DFT results

## TbTiSi (space group P4/nmm), (001) surface
DFT (r2SCAN) results
surface energy σ: 0.80 J/m²

## (110) half-Heusler ZrPdGe surface, d_slab = 8.6 Å
DFT (LDA) results
remark: doubtful: it includes the strain energy of another functional's geometry
surface energy σ: 2.17 J/m²

## TiP (space group P63/mmc), (20-21) surface
DFT (r2SCAN) results
surface energy σ: 1.51 J/m²

## (211) Y3AlN surface (space group Pm-3m)
DFT (r2SCAN) results
surface energy σ: 1.49 J/m²

## (011) ZrIrZn surface (space group Cmcm)
DFT (r2SCAN) results
surface energy σ: 1.80 J/m²

## (100) CuNiO2 surface (space group C2/m)
r2SCAN+U+rVV10 results
surface energy σ: 1.04 J/m²

## (111) Si3As2H6 surface (space group I-43m)
DFT (r2SCAN) results
surface energy σ: 0.02 J/m²

## Ho4Sb3 (space group I-43d), (100) surface
r2SCAN+rVV10 results
surface energy σ: 1.22 J/m²